First-principles data

When hexagonal La10Ge3Te3 (P-62m, no. 189) is calculated with r2SCAN meta-GGA, the states at the Fermi level is 0.69 per eV per atom. We ran r2SCAN meta-GGA on orthorhombic LaIrZn3 intermetallic (Cmcm, no. 63) and found that its states at the Fermi level is 0.47 per eV per atom. We ran r2SCAN meta-GGA on rhombohedral BaAg9In2 intermetallic (R-3m, no. 166) and found that its states at the Fermi level is 0.35 per eV per atom. When orthorhombic YPtGe2 (yttrium platinum germanide) (Immm, no. 71) is calculated with r2SCAN meta-GGA, the states at the Fermi level is 0.27 per eV per atom. When tetragonal YAg2Ge2 (yttrium silver germanide) (I4/mmm, no. 139) is calculated with r2SCAN meta-GGA, the states at the Fermi level is 0.20 per eV per atom. We ran r2SCAN meta-GGA on YGa2Al2 (I4/mmm) and found that its states at the Fermi level is 0.41 per eV per atom. When orthorhombic BaSn2Bi3 intermetallic (Pmmn, no. 59) is calculated with r2SCAN+rVV10, the states at the Fermi level is 0.34 per eV per atom. We ran r2SCAN meta-GGA on cubic ScPdPtCu intermetallic (F-43m, no. 216) and found that its states at the Fermi level is 0.46 per eV per atom. When tetragonal PtCu4Au4 intermetallic (I4/mmm, no. 139) is calculated with r2SCAN meta-GGA, the states at the Fermi level is 0.24 per eV per atom. When orthorhombic Mn3Fe5 intermetallic (Cmmm, no. 65) is calculated with r2SCAN meta-GGA, the states at the Fermi level is 0.63 per eV per atom. When SrCu2 (P6/mmm) is calculated with r2SCAN meta-GGA, the states at the Fermi level is 0.37 per eV per atom. When tetragonal Fe3Ni4Al intermetallic (I4/mmm, no. 139) is calculated with r2SCAN meta-GGA, the states at the Fermi level is 0.47 per eV per atom. When tetragonal YW2Si2C (P4/mmm, no. 123) is calculated with r2SCAN meta-GGA, the states at the Fermi level is 0.37 per eV per atom. When rhombohedral LaAu4Zn2Al intermetallic (R-3m, no. 166) is calculated with r2SCAN meta-GGA, the states at the Fermi level is 0.32 per eV per atom. When Y2NiAl8 (P4/mmm) is calculated with r2SCAN meta-GGA, the states at the Fermi level is 0.26 per eV per atom. When cubic CaLaCuZn intermetallic (F-43m, no. 216) is calculated with r2SCAN meta-GGA, the states at the Fermi level is 0.64 per eV per atom. We ran r2SCAN meta-GGA on WMn3Pd12 (P4/mmm) and found that its states at the Fermi level is 0.53 per eV per atom. We ran r2SCAN+rVV10 on monoclinic Pb6S5 (lead sulfide) (C2/m, no. 12) and found that its states at the Fermi level is 0.050 per eV per atom. We ran r2SCAN meta-GGA on orthorhombic SrCaGaSi (strontium calcium gallium silicide) (Amm2, no. 38) and found that its states at the Fermi level is 0.31 per eV per atom. We ran r2SCAN meta-GGA on Sc3Mn2RhSi3 (Amm2) and found that its states at the Fermi level is 0.45 per eV per atom. We ran r2SCAN meta-GGA on PdPt3Zn4 (I4/mmm) and found that its states at the Fermi level is 0.19 per eV per atom. We ran r2SCAN meta-GGA on Zr2Mo (Fd-3m) and found that its states at the Fermi level is 0.89 per eV per atom. We ran r2SCAN meta-GGA on hexagonal Ti3RhIr2Ga3 intermetallic (P-62m, no. 189) and found that its states at the Fermi level is 0.15 per eV per atom. When monoclinic Ba4Au5Ge3 (barium gold germanide) (Cm, no. 8) is calculated with r2SCAN meta-GGA, the states at the Fermi level is 0.30 per eV per atom. When hexagonal Ta2RhAl3 intermetallic (P6_3/mmc, no. 194) is calculated with r2SCAN meta-GGA, the states at the Fermi level is 0.56 per eV per atom. When LaGa3Ge (Cmcm) is calculated with r2SCAN meta-GGA, the states at the Fermi level is 0.36 per eV per atom. When hexagonal Zr6Ge2Si (P-62m, no. 189) is calculated with r2SCAN meta-GGA, the states at the Fermi level is 0.48 per eV per atom. We ran r2SCAN meta-GGA on tetragonal Rh2MnGe (rhodium manganese germanide) (P4/mmm, no. 123) and found that its states at the Fermi level is 0.36 per eV per atom. When Hf4GaP (I422) is calculated with r2SCAN meta-GGA, the states at the Fermi level is 0.39 per eV per atom. We ran r2SCAN meta-GGA on monoclinic Y6SbAs2S3 (C2/m, no. 12) and found that its states at the Fermi level is 0.33 per eV per atom. We ran r2SCAN meta-GGA on cubic MgNi4Bi intermetallic (F-43m, no. 216) and found that its states at the Fermi level is 0.86 per eV per atom. We ran r2SCAN meta-GGA on monoclinic NiPd6Pt2 intermetallic (C2/m, no. 12) and found that its states at the Fermi level is 1.22 per eV per atom.